DFT results

compound; symmetry; functional; remark; electron effective mass [m0]; lab value
RbAs; P2₁2₁2₁; r2SCAN+rVV10; -; 0.50; -
La₂ZnTi₂O₈; P-4m2; r2SCAN; -; 0.94; -
HgFe₂Br₈; C2/m; r2SCAN+U+rVV10; -; 8.00; -
TiO2-II; Pbcn; r2SCAN; -; 3.20; TiO2 (anatase, I41/amd): electron mass = 1 m_e (approximate)
Ca6SeTe5; C2/m; r2SCAN; doubtful; 0.37; -
InCdBiBr₄Cl₂; C2; rev-vdW-DF2; -; 0.84; -
LiFeF₆; R-3; rVV10+U; -; 5.39; -
Rb₂BaZn₂S₄; C2/m; r2SCAN+rVV10; -; 0.33; -
YInTe₂; Amm2; r2SCAN+rVV10; -; 0.08; -
Sc₄In₃N₇; I4/mmm; WC; -; 0.29; -
Li4Y3USe8; R-3m; r2SCAN; -; 0.51; -
Gd₂W₄O₁₅; P-1; r2SCAN; -; 12.00; -
Cs₂AuBr; R-3m; WC; -; 0.43; -
bromoform (CHBr₃); P6₃; HSE06+D3; -; 1.73; -
MgSnGeO3; Cm; PBEsol; -; 0.54; -
LiSrCuF₆; P312; r2SCAN; -; 10.00; -